Calculations on SrHBr (P4/nmm) with r2SCAN + SOC yield a valence-band spin splitting Δv of 0.00 meV, an α (VB spin splitting) of 0.00 eV Å, a conduction band spin-splitting energy of 0.00 meV and a spin-splitting coefficient αCB of 0.00 eV Å. With r2SCAN + SOC, we obtain for trigonal Cu2KCs3Cl6 (P-3m1) a valence-band spin splitting Δv of 0.00 meV, an α (VB spin splitting) of 0.00 eV Å, a conduction band spin-splitting energy of 0.00 meV and a spin-splitting coefficient αCB of 0.00 eV Å. Calculations on trigonal VBaSbO6 (P-31c) with r2SCAN + SOC yield a valence-band spin splitting Δv of 0.00 meV, an α (VB spin splitting) of 0.00 eV Å, a conduction band spin-splitting energy of 0.00 meV and a spin-splitting coefficient αCB of 0.00 eV Å. Calculations on monoclinic LaAgCsBr5 (C2/c) with r2SCAN + SOC yield a valence-band spin splitting Δv of 0.00 meV, an α (VB spin splitting) of 0.00 eV Å, a conduction band spin-splitting energy of 0.00 meV and a spin-splitting coefficient αCB of 0.00 eV Å. Calculations on tetragonal Sn5SrBa4O15 (P4/mmm) with r2SCAN + SOC yield a valence-band spin splitting Δv of 0.00 meV, an α (VB spin splitting) of 0.00 eV Å, a conduction band spin-splitting energy of 0.00 meV and a spin-splitting coefficient αCB of 0.00 eV Å. With r2SCAN + SOC, we obtain for tetragonal AgSbF4 (I41md) a valence-band spin splitting Δv of 0.00 meV, an α (VB spin splitting) of 0.16 eV Å and a conduction band spin-splitting energy of 9 meV. With r2SCAN + SOC, we obtain for trigonal Mo2Te3S (P3m1) a valence-band spin splitting Δv of 0.00 meV, an α (VB spin splitting) of 0.12 eV Å and a conduction band spin-splitting energy of 27 meV.